Calculated properties

CdAu2Ag6Zn3 (No. 12) was studied in DFT-PBEsol, where its conventional cell volume (24 atoms) equals 390.5 Å³.